DFT results

At the HSEsol, of the electrons alone, at long wavelengths level, Ba2OTe (P4/nmm) shows an optical anisotropy Δn of 0.177 and a real part of the refractive index of 2.088.

According to r2SCAN meta-GGA, GaCuSeS (I2<sub>1</sub>2<sub>1</sub>2<sub>1</sub>) has a V/N of 20.1 Å³ per atom.

At the r²SCAN+rVV10 level, Ga<sub>2</sub>S<sub>3</sub> (gallium sesquisulfide) (Cmc2<sub>1</sub>) (at 300 K) shows a 50% quantile of the κ<sub>L</sub>-weighted phonon frequency distribution for a 100 nm grain size of 52 cm-1 and a 90% quantile of the κ<sub>L</sub>-weighted phonon frequency distribution for a 100 nm grain size of 155 cm-1.

At the r2SCAN meta-GGA level, Co2Be (I4/mmm) shows a ΔE<sub>f</sub> of -0.11 eV atom⁻¹.

According to DD-RSH-CAM, interstitial H in Mg3BN3 (P63/mmc) has a (+1/-1) defect level above the top of the valence band of 3.05 eV and a (+1/-1) defect level below the bottom of the conduction band of 0.49 eV.

According to r²SCAN + spin-orbit coupling, Y3Ni7Pd2 (R-3m) has a spin contribution to the magnetization of 0.10 T.

At the HSE06 hybrid DFT level, interstitial F in amorphous Al2SiO5 (mean over sites) (remark: this method failed its lab check; a learned potential made the glass; HSE06 spreads holes too much in silica; the carrier often lies away from the defect) shows a (0/-1) defect level above the top of the valence band of 1.15 eV and a (0/-1) defect level below the bottom of the conduction band of 4.59 eV.

According to DFT (PBEsol), a neutral vacancy on the Na sublattice in ordered Na<sub>0.5</sub>Li<sub>0.5</sub>BeAs (P-3m1) (54-atom cell, from the pure elements) (remark: doubtful) has an E<sub>f</sub> of 2.00 eV.

At the r2SCAN meta-GGA level, Ni<sub>2</sub>HfMg (P4/mmm) shows a R at λ = 450 nm of 43 %, a R at λ = 550 nm of 40 %, a R at λ = 633 nm of 44 % and a R at λ = 650 nm of 45 %.

At the r²SCAN+U level, NiGeF<sub>6</sub> (P-31c) shows a √⟨u_c²⟩ of Ni at 298 K of 0.074 Å, an rms vibrational amplitude of nickel in a direction perpendicular to c at 298 K of 0.079 Å, a √⟨u_c²⟩ of Ge at 298 K of 0.066 Å, an rms vibrational amplitude of germanium in a direction perpendicular to c at 298 K of 0.071 Å, a √⟨u_c²⟩ of F at 298 K of 0.096 Å and an rms vibrational amplitude of fluorine in a direction perpendicular to c at 298 K of 0.095 Å.

According to r²SCAN+rVV10, AgRb<sub>2</sub>Sb (Cmcm) (at 300 K) has a median mean free path (MFP) of heat-conducting phonons of 13 nm, a median group velocity v<sub>g</sub> of the heat carriers of 1.6 km/s and a median lifetime of the phonons responsible for heat conduction of 7.7 ps.

At the r2SCAN meta-GGA level, Ca3Ag3Au (R-3) shows an unscreened plasma energy of the conduction electrons of 3.79 eV, a minimum unscreened ħω_p over polarizations of 3.62 eV, a lowest plasmon energy of 9.83 eV, a plasmonic quality factor −ε<sub>1</sub>/ε<sub>2</sub> at 633 nm of 1.2, a solar absorptivity of the opaque material of 27 % and a T<sub>lum</sub> (film thickness 10 nm) of 41 %.

According to r2SCAN meta-GGA, Bi<sub>2</sub>TeO<sub>6</sub> (Cmce) has a V/N of 13.4 Å³ per atom.

According to r2SCAN meta-GGA, Mg2HfAu2Ga2 (R-3m) has a N(E) within ~0.2 eV of E<sub>F</sub> of 0.354 states/eV per atom.

At the PET-OMAD-S (machine-learned potential) level, AlB2-type niobium diboride (+0.8% biaxial strain in the (10-10) plane) shows a minimum optical phonon frequency ω<sub>min</sub> at the Γ point (imaginary modes negative) of 390.0 cm-1.

According to r²SCAN+rVV10, the TiGe<sub>2</sub>(111) [Fddd]/Pr<sub>2</sub>O<sub>2</sub>Te(102) [I4/mmm] interface has a shortest interfacial contact distance of 1.97 Å and an interfacial dipole of 1.53 eV.

According to the RPA on formation and cohesion (on r²SCAN's orbitals), InLi<sub>2</sub>O<sub>2</sub>F (Pmmn) has a cohesive energy in the random-phase approximation of 4.17 eV atom⁻¹.

According to r2SCAN meta-GGA, GaNbTaC (P-6m2) has a nearest-neighbour Ta–C distance of 2.17 Å, a nearest-neighbour Nb–C distance of 2.19 Å, a nearest-neighbour Ta–Ga distance of 2.81 Å and a nearest-neighbour Nb–Ga distance of 2.83 Å.

At the LDA (VWN) level, YCuIn (P63/mmc) (on the lattice of ScCuIn) shows a N(E) within ~0.2 eV of E<sub>F</sub> of 0.608 states/eV per atom.

At the HSE06 hybrid DFT level, Lu-site Mg in LuTaO<sub>4</sub> (lutetium tantalate) (I4<sub>1</sub>/a) shows a (+1/-1) defect level above the top of the valence band of 1.16 eV and a (+1/-1) defect level below the bottom of the conduction band of 4.85 eV.

At the r²SCAN+D3(BJ) level, AlSiS (R-3m) (at 4 GPa) shows a computed bandgap energy of 0.93 eV.

According to r2SCAN meta-GGA, Ba2Ag6InAl (C2/m) has a bandwidth of hyperbolic dispersion of 0.00 eV and an avg. Im ε<sub>inter</sub> for λ from 800 to 2500 nm of 40.

At the r²SCAN + spin-orbit coupling level, MnFeCoAl (F-43m) shows a Mn orbital moment for magnetization along the a axis of 0.010 Bohr magnetons, a Fe orbital moment for magnetization along the a axis of 0.052 Bohr magnetons and a Co orbital moment for magnetization along the a axis of 0.043 Bohr magnetons.

At the r2SCAN meta-GGA level, ordered LaIn<sub>0.5</sub>Ga<sub>0.5</sub> (Fm-3m) shows a number of 5p electrons per indium atom in filled states of 1.9, a mean energy of the filled indium 5p states measured from the Fermi level of -1.44 eV, a number of 4s electrons per gallium atom in filled states of 1.3, a mean energy of the filled gallium 4s states measured from the Fermi level of -5.83 eV, a number of 4p electrons per gallium atom in filled states of 1.9 and a mean energy of the filled gallium 4p states measured from the Fermi level of -1.41 eV.

According to r2SCAN meta-GGA, ordered Hf<sub>0.25</sub>Ti<sub>0.75</sub>Zn<sub>2</sub> (P3m1) has a V/N of 15.1 Å³ per atom.

At the r2SCAN meta-GGA level, Sc2Al (P63/mmc) shows a C<sub>11</sub> of 147 GPa, a C<sub>12</sub> of 59.2 GPa, a C<sub>13</sub> of 25.4 GPa, a C<sub>33</sub> of 151 GPa and a C<sub>44</sub> of 52.8 GPa.

At the r2SCAN meta-GGA level, Au<sub>3</sub>RhBa<sub>6</sub> (P2<sub>1</sub>/c) shows a plasma energy of 1.49 eV, a root mean square (RMS) electron velocity on the Fermi surface of 2.31 ×10⁵ m/s, a ρλ of 54.9 ×10⁻¹⁶ Ω m², a lowest plasma frequency ω<sub>p</sub> of 1.20 eV, an ω<sub>p</sub>,max of 1.79 eV and a ρλ product along the best axis of 39.9 ×10⁻¹⁶ Ω m².

At the r²SCAN+rVV10 level, the WC(11-20) [P-6m2]/CaO(100) [Fm-3m] interface shows a shortest interfacial contact distance of 2.04 Å and an interfacial dipole of 3.10 eV.

At the r2SCAN meta-GGA level, sinoite (disilicon dinitride oxide) shows a clamped-ion permittivity ε<sub>∞</sub> computed with the r2SCAN functional of 3.20.

At the r2SCAN meta-GGA level, TbRu2Si2 (I4/mmm) shows an electron–phonon coupling constant λ of 0.29, a proportion of the total e-ph coupling strength λ carried by the three lowest-lying branches of 25 %, a SC transition temperature with 4f magnetism ignored of 0.00 K, an anisotropic superconducting T<sub>c</sub> neglecting 4f magnetic moments of 0.00 K, a renormalized Sommerfeld coefficient γ<sub>0</sub>(1 + λ<sub>ep</sub>) of 6.2 mJ/(K² mol of formula units) and a sum of the spin-up and spin-down DOS at the Fermi energy of 0.41 per eV per atom.

At the r2SCAN meta-GGA level, interstitial Cu in Ni13Pd2 (P-1) (remark: with the framework broken) shows a Cu–host binding energy for a single guest atom of -1.13 eV.

At the r²SCAN+rVV10 level, Rb3LiU2Te6 (C2/m) shows a U magnetic moment of 2.23 Bohr magnetons.